| compound | space group | functional | result |
|---|---|---|---|
| ZnIn2GaSn2 | Ibam | DFT-r2SCAN | average volume of zinc atoms by Bader partitioning 17.9 Å³; average volume of indium atoms by Bader partitioning 26.9 Å³; average volume of gallium atoms by Bader partitioning 20.5 Å³; average volume of tin atoms by Bader partitioning 27.7 Å³ |
| MgGa2VO6 | P1 | r2SCAN+U | average volume of magnesium atoms by Bader partitioning 4.6 Å³; average volume of gallium atoms by Bader partitioning 7.2 Å³; average volume of vanadium atoms by Bader partitioning 6.9 Å³; average volume of oxygen atoms by Bader partitioning 12.1 Å³ |
| NaGd(SO$_4$)$_2$·H$_2$O | P3$_2$21, trigonal | DFT-r2SCAN | average volume of sodium atoms by Bader partitioning 8.7 Å³; average volume of gadolinium atoms by Bader partitioning 13.8 Å³; average volume of hydrogen atoms by Bader partitioning 2.2 Å³; average volume of sulfur atoms by Bader partitioning 3.4 Å³; average volume of oxygen atoms by Bader partitioning 15.4 Å³ |
| strontium copper ruthenium oxide (Sr$_6$CuRu$_2$O$_{12}$) | C2/m, monoclinic | r2SCAN+U | average volume of strontium atoms by Bader partitioning 16.5 Å³; average volume of copper atoms by Bader partitioning 8.2 Å³; average volume of ruthenium atoms by Bader partitioning 9.4 Å³; average volume of oxygen atoms by Bader partitioning 13.7 Å³ |
| Sr2Ni4SnSb3 | P-4m2 | DFT-r2SCAN | average volume of strontium atoms by Bader partitioning 18.3 Å³; average volume of nickel atoms by Bader partitioning 16.4 Å³; average volume of tin atoms by Bader partitioning 23.2 Å³; average volume of antimony atoms by Bader partitioning 26.6 Å³ |
| ZnIn$_5$ intermetallic | C2/m, monoclinic | DFT-r2SCAN | average volume of zinc atoms by Bader partitioning 19.4 Å³; average volume of indium atoms by Bader partitioning 25.5 Å³ |
| MnPd$_3$Pt$_4$ intermetallic | C2/m, monoclinic | DFT-r2SCAN | average volume of manganese atoms by Bader partitioning 10.3 Å³; average volume of palladium atoms by Bader partitioning 14.6 Å³; average volume of platinum atoms by Bader partitioning 16.5 Å³ |
| bcc Na | - | DFT-r2SCAN | average volume of sodium atoms by Bader partitioning 33.5 Å³ |
| Mg$_6$AuSn intermetallic | P4/mmm, tetragonal | DFT-r2SCAN | average volume of magnesium atoms by Bader partitioning 9.0 Å³; average volume of gold atoms by Bader partitioning 57.2 Å³; average volume of tin atoms by Bader partitioning 52.4 Å³ |
| C$_3$H$_8$INO$_2$ | P2$_1$/c, monoclinic | r2SCAN+rVV10 | average volume of carbon atoms by Bader partitioning 7.5 Å³; average volume of hydrogen atoms by Bader partitioning 4.8 Å³; average volume of oxygen atoms by Bader partitioning 17.2 Å³; average volume of nitrogen atoms by Bader partitioning 12.7 Å³; average volume of iodine atoms by Bader partitioning 56.2 Å³ |
| C4H9NaO7 | P-1 | r2SCAN+rVV10 | average volume of sodium atoms by Bader partitioning 8.2 Å³; average volume of hydrogen atoms by Bader partitioning 2.8 Å³; average volume of carbon atoms by Bader partitioning 8.1 Å³; average volume of oxygen atoms by Bader partitioning 17.6 Å³ |
| CaLaSn$_4$ intermetallic | Cmcm, orthorhombic | DFT-r2SCAN | average volume of calcium atoms by Bader partitioning 16.5 Å³; average volume of lanthanum atoms by Bader partitioning 24.5 Å³; average volume of tin atoms by Bader partitioning 34.0 Å³ |
| AgGe5Te6 | C2/m | r2SCAN+rVV10 | average volume of silver atoms by Bader partitioning 20.2 Å³; average volume of germanium atoms by Bader partitioning 19.7 Å³; average volume of tellurium atoms by Bader partitioning 31.5 Å³ |
| C$_{10}$H$_{17}$NO | P$\bar{1}$, triclinic | r2SCAN+rVV10 | average volume of carbon atoms by Bader partitioning 8.7 Å³; average volume of hydrogen atoms by Bader partitioning 6.3 Å³; average volume of oxygen atoms by Bader partitioning 16.2 Å³; average volume of nitrogen atoms by Bader partitioning 13.0 Å³ |
| MoRu$_3$ intermetallic | Pmmn, orthorhombic | DFT-r2SCAN | average volume of molybdenum atoms by Bader partitioning 12.7 Å³; average volume of ruthenium atoms by Bader partitioning 14.5 Å³ |
| C$_5$H$_7$I$_3$N$_2$ | P$\bar{1}$, triclinic | r2SCAN+rVV10 | average volume of carbon atoms by Bader partitioning 10.4 Å³; average volume of hydrogen atoms by Bader partitioning 5.1 Å³; average volume of nitrogen atoms by Bader partitioning 15.7 Å³; average volume of iodine atoms by Bader partitioning 48.9 Å³ |
| ordered Hf$_{0.25}$Zr$_{0.75}$Co$_2$ | R3m, rhombohedral | DFT-r2SCAN | average volume of hafnium atoms by Bader partitioning 13.9 Å³; average volume of zirconium atoms by Bader partitioning 13.7 Å³; average volume of cobalt atoms by Bader partitioning 14.0 Å³ |
| AgSbAsO$_6$ | C2/c, monoclinic | DFT-r2SCAN | average volume of silver atoms by Bader partitioning 15.6 Å³; average volume of antimony atoms by Bader partitioning 9.2 Å³; average volume of arsenic atoms by Bader partitioning 5.9 Å³; average volume of oxygen atoms by Bader partitioning 12.8 Å³ |
| MgTiPd intermetallic | P4/nmm, tetragonal | DFT-r2SCAN | average volume of magnesium atoms by Bader partitioning 10.4 Å³; average volume of palladium atoms by Bader partitioning 27.7 Å³ |
| MnCuAu intermetallic | I4mm, tetragonal | DFT-r2SCAN | average volume of manganese atoms by Bader partitioning 11.1 Å³; average volume of copper atoms by Bader partitioning 12.8 Å³; average volume of gold atoms by Bader partitioning 20.1 Å³ |
| Cs2Pd2USe4 | C2/m | r2SCAN+rVV10 | average volume of cesium atoms by Bader partitioning 35.9 Å³; average volume of palladium atoms by Bader partitioning 19.6 Å³; average volume of uranium atoms by Bader partitioning 20.2 Å³; average volume of selenium atoms by Bader partitioning 30.2 Å³ |
| cesium rubidium indium chloride (CsRb$_2$InCl$_6$) | P2$_1$/c, monoclinic | r2SCAN+rVV10 | average volume of cesium atoms by Bader partitioning 38.6 Å³; average volume of rubidium atoms by Bader partitioning 28.7 Å³; average volume of indium atoms by Bader partitioning 13.6 Å³; average volume of chlorine atoms by Bader partitioning 35.2 Å³ |
| lithium cerium copper sulfide (LiCeCuS$_3$) | P2$_1$/m, monoclinic | DFT-r2SCAN | average volume of lithium atoms by Bader partitioning 3.7 Å³; average volume of cerium atoms by Bader partitioning 18.5 Å³; average volume of copper atoms by Bader partitioning 12.1 Å³; average volume of sulfur atoms by Bader partitioning 26.8 Å³ |
| Li4Y3NpSe8 | R-3m | DFT-r2SCAN | average volume of lithium atoms by Bader partitioning 4.1 Å³; average volume of yttrium atoms by Bader partitioning 15.0 Å³; average volume of neptunium atoms by Bader partitioning 21.4 Å³; average volume of selenium atoms by Bader partitioning 36.8 Å³ |